First-principles data

NiRuMo2 (space group Pmm2)
functional: HSE06
enthalpy of formation: 0.1 eV per atom

chalcopyrite CdGeP2 (space group I-42d)
functional: HSEsol
enthalpy of formation: -0.1 eV per atom
experiment: formation enthalpy -97.2 kJ/mol